compound, space group, case, theory, remark, result
As2O5, P212121, "Mn on As's site, site 4a at 0.12 0.03 0.28", r2SCAN with HSE06 band edges, -, trap level Et − Ev (-/0) 2.94 eV; trap depth Ec − Et (-/0) 0.83 eV
(010)-oriented Zn3CdTe4 surface, "Cm, monoclinic", 6.5 Å thin film, HSE06 hybrid DFT, -, avg. NN distance rNN 2.636 angstrom; distance between the top and bottom atomic planes of the slab 4.919 angstrom; shortest interatomic distance 2.589 angstrom
bandylite (CuBO4H4Cl), -, -, r2SCAN shifted to the HSE06 gap, -, optical absorption edge at 1 μm⁻¹ (direct transitions only) 4.07 eV; computed onset energy in excess of the band gap Eg 0.04 eV; optical absorption edge at 10 μm⁻¹ (direct transitions only) 4.77 eV; absorption coefficient at 589 nm from direct transitions 0.00 per μm; ideal PCE at 0.5 μm absorber thickness (direct transitions only) 0.0 %
Mg3Si9B36C, "R3m, rhombohedral", -, diffusion Monte Carlo on cohesion (with LDA's fixed nodes), -, cohesive energy E_coh from diffusion quantum Monte Carlo 5.64 eV per atom
elemental chromium (Cr), "Pm-3n, cubic", "Sb substitutional (SbCr) (14-fold site), substituted fraction x = 1/32", r2SCAN meta-GGA, -, lattice parameter along the a axis 4.543 angstrom; average distance from the dopant site to its 14 nearest neighbors 2.703 angstrom; per-atom volume change ΔV/V0 2.258 %
V6WRh, Cmmm, -, r2SCAN meta-GGA, -, "abs. cross section per particle volume (small sphere in water, 400–700 nm) 10 μm²/μm³; abs. cross section per particle volume (small sphere in water, 700–1350 nm) 3.2 μm²/μm³"
PtPdCa4, "P4/mmm, tetragonal", -, r2SCAN meta-GGA, -, unscreened Drude plasma frequency ħω_p 2.73 eV; minimum unscreened plasma energy over polarizations 2.61 eV; lowest-energy plasmon 4.67 eV; width of the transparency window above the plasmon 0.00 eV; Q_LSP (−ε′/ε″) at 633 nm 0.77; opaque-surface solar absorptance α_sol 40 %
Al5Cu4Sr2, "Fmmm, orthorhombic", -, r2SCAN meta-GGA, -, elastic modulus c11 129 GPa; elastic modulus c12 42.3 GPa; elastic modulus c13 76.0 GPa; elastic modulus c22 82.3 GPa; elastic modulus c23 42.1 GPa; elastic modulus c33 86.4 GPa
Fe2La2S5, "Cmc2_1, orthorhombic", -, r2SCAN meta-GGA, -, NN Fe–S separation 2.33 angstrom; NN La–S separation 2.93 angstrom
γ-phosphorus(V) nitride, -, p-type carriers, r2SCAN with spin–orbit coupling, -, peak thermoelectric power factor per relaxation time at 300 K 22 ×10¹⁰ W/(m K² s); peak thermoelectric power factor per relaxation time at 600 K 49 ×10¹⁰ W/(m K² s); peak thermoelectric power factor per relaxation time at 900 K 75 ×10¹⁰ W/(m K² s)
Ba2HfS4(001) deposited on BaGeF6(10-10), -, -, r2SCAN+rVV10, -, ideal work of separation 0.435 J/m2; smallest cross-interface atomic separation 2.68 angstrom; interface dipole -0.348 eV
AuBa, "Pnma, orthorhombic", -, PBEsol with spin–orbit coupling, -, Tc (μ* = 0.10) 0.00 K; Tc (μ* = 0.16) 0.00 K
SnGa2ZnN4, "P-42m, tetragonal", "temperature: 300, grain: 20", HSE06 hybrid DFT, -, "lattice thermal cond. κ_latt ∥ c (T = 300 K, HSE06, Boltzmann eq.) 76.73 W/(m K)"
Sb3Se2, "R-3m, rhombohedral", -, r2SCAN+rVV10, elastically unstable, elastic modulus c11 71.4 GPa; elastic modulus c12 41.4 GPa; elastic modulus c13 34.6 GPa; elastic modulus c33 59.0 GPa; elastic modulus c44 -6.7 GPa; elastic modulus c14 2.0 GPa
Te2Se, "P6_3mc, hexagonal", temperature: 300 K, r2SCAN+rVV10, -, grain-interior phonon thermal conductivity parallel to a at 100 nm grain size 2.0 W/(m K); intragrain lattice thermal conductivity along b for a grain size of 100 nm 2.0 W/(m K); κL along c in a single 100 nm grain 0.48 W/(m K)
Cr3Mo2V, "Cmmm, orthorhombic", -, r2SCAN meta-GGA, -, "plasma frequency 5.81 eV; r.m.s. Fermi speed 6.66 ×10⁵ m/s; ρ0λ product 10.1 ×10⁻¹⁶ Ω m²; plasma frequency along the direction where it is lowest 5.30 eV; ωp,max 6.14 eV; best-axis ρλ 9.19 ×10⁻¹⁶ Ω m²"